{"compound": "PaH₂I₂", "space_group": "R3̄m", "method": "r2SCAN+rVV10", "Fermi-level density of states g(E_F) in the presence of SOC [per eV per atom]": 0.17}
{"compound": "BaMg₂Au₂Ga₂", "space_group": "R3̄m", "method": "r2SCAN", "Fermi-level density of states g(E_F) in the presence of SOC [per eV per atom]": 0.60}
{"compound": "Ta₅Nb₄", "space_group": "Fmmm", "method": "r2SCAN", "Fermi-level density of states g(E_F) in the presence of SOC [per eV per atom]": 1.26, "cohesive energy with SOC [eV per atom]": 7.00}
{"compound": "La₅Pd₂Au₂", "space_group": "Cmce", "method": "r2SCAN", "Fermi-level density of states g(E_F) in the presence of SOC [per eV per atom]": 0.99}